First-principles data

When orthorhombic AgCa3Ga2 (Cmmm, orthorhombic) is calculated with r2SCAN meta-GGA, the absorption cross section per particle volume (C_abs/V) for a small sphere immersed in water, 400 to 700 nm is 32 μm²/μm³ and the absorption cross section per particle volume (C_abs/V) for a small sphere immersed in water, 700 to 1350 nm is 5.2 μm²/μm³.

When monoclinic Nb2Ta2Ti3 (C2/m, monoclinic) is calculated with r2SCAN meta-GGA, the absorption cross section per particle volume (C_abs/V) for a small sphere immersed in water, 400 to 700 nm is 16 μm²/μm³ and the absorption cross section per particle volume (C_abs/V) for a small sphere immersed in water, 700 to 1350 nm is 4.0 μm²/μm³.

When Pd6ZnAl (Cmmm) is calculated with r2SCAN meta-GGA, the absorption cross section per particle volume (C_abs/V) for a small sphere immersed in water, 400 to 700 nm is 18 μm²/μm³ and the absorption cross section per particle volume (C_abs/V) for a small sphere immersed in water, 700 to 1350 nm is 5.0 μm²/μm³.

When orthorhombic GaIn5Rh6 (Cmmm, orthorhombic) is calculated with r2SCAN meta-GGA, the absorption cross section per particle volume (C_abs/V) for a small sphere immersed in water, 400 to 700 nm is 18 μm²/μm³ and the absorption cross section per particle volume (C_abs/V) for a small sphere immersed in water, 700 to 1350 nm is 7.6 μm²/μm³.